Crystal, Symmetry, Method, Result
orthorhombic Eu(SO4)F, Pnma, r2SCAN, magnetisation 0.72 T
cubic Ti2FeCo, Fm-3m, r2SCAN, magnetisation 0.21 T; spin polarisation at Fermi level 56 %